Simulation summary

r2SCAN predicts that CoFeGaSi in F-43m has a states at the Fermi level per eV per atom of its element (Fe 3d) of 0.32, a states at the Fermi level per eV per atom of its element (Co 3d) of 0.28, a states at the Fermi level per eV per atom of its element (Ga 4s) of 0.004, a states at the Fermi level per eV per atom of its element (Ga 4p) of 0.076 and a states at the Fermi level per eV per atom of its element (Si 3p) of 0.071.